DFT results

r²SCAN predicts that CoRh3Zr4 [Pm] has an elastic constant (C46) of 0.8 GPa. r²SCAN+U predicts that manganese(II) phosphate [P21/c] has an elastic constant (C44) of 36.3 GPa, an elastic constant (C55) of 23.9 GPa, an elastic constant (C66) of 21.6 GPa, an elastic constant (C15) of -6.1 GPa, an elastic constant (C25) of 0.1 GPa and an elastic constant (C35) of -11.4 GPa. r²SCAN+U+rVV10 gives α-chromium oxyhydroxide [R3m] an elastic constant (C11) of 284 GPa, an elastic constant (C12) of 79.6 GPa, an elastic constant (C13) of 53.3 GPa, an elastic constant (C33) of 236 GPa, an elastic constant (C44) of 17.1 GPa and an elastic constant (C14) of -0.6 GPa. r²SCAN gives BiHfO6Zr [Cmm2] an elastic constant (C44) of 58.8 GPa, an elastic constant (C55) of 97.2 GPa and an elastic constant (C66) of 30.5 GPa. r²SCAN+rVV10 predicts that C4H8AgNO3S2 [P21/c] has an elastic constant (C44) of 8.7 GPa, an elastic constant (C55) of 5.5 GPa, an elastic constant (C66) of 1.9 GPa, an elastic constant (C15) of -1.4 GPa, an elastic constant (C25) of 0.0 GPa and an elastic constant (C35) of -1.1 GPa. r²SCAN gives Ca2Ga3Pd [Cm] an elastic constant (C11) of 91.3 GPa, an elastic constant (C12) of 43.3 GPa, an elastic constant (C13) of 43.2 GPa, an elastic constant (C22) of 127 GPa, an elastic constant (C23) of 41.8 GPa and an elastic constant (C33) of 101 GPa. r²SCAN+U predicts that Mg3VO4 [Cmmm] has an elastic constant (C44) of 126 GPa, an elastic constant (C55) of 131 GPa and an elastic constant (C66) of 126 GPa. r²SCAN+rVV10 predicts that 4H-tin disulfide has an elastic constant (C11) of 135 GPa, an elastic constant (C12) of 35.8 GPa, an elastic constant (C13) of 11.0 GPa, an elastic constant (C33) of 28.4 GPa and an elastic constant (C44) of 9.6 GPa. r²SCAN gives Cr3Rh5 [Amm2] an elastic constant (C11) of 403 GPa, an elastic constant (C12) of 98.7 GPa, an elastic constant (C13) of 112 GPa, an elastic constant (C22) of 383 GPa, an elastic constant (C23) of 137 GPa and an elastic constant (C33) of 390 GPa. r²SCAN gives MoNb8 [I4/mmm] an elastic constant (C11) of 264 GPa, an elastic constant (C12) of 138 GPa, an elastic constant (C13) of 143 GPa, an elastic constant (C33) of 261 GPa, an elastic constant (C44) of 2.6 GPa and an elastic constant (C66) of 7.5 GPa. r²SCAN gives AsAuOS [P21] an elastic constant (C46) of 1.8 GPa. r²SCAN predicts that Ag3Cr3S8Ti [Cm] has an elastic constant (C11) of 119 GPa, an elastic constant (C12) of 37.5 GPa, an elastic constant (C13) of 38.1 GPa, an elastic constant (C22) of 124 GPa, an elastic constant (C23) of 43.3 GPa and an elastic constant (C33) of 129 GPa.